Calculated properties

C4H6S2 (space group P21/c) by r2SCAN+D3(BJ) -> conventional cell volume (Z = 4) 547.7 Å³
Tl2WO4 (space group P-3m1) by PBE -> volume of the conventional unit cell 302.4 Å³, number of formula units Z 2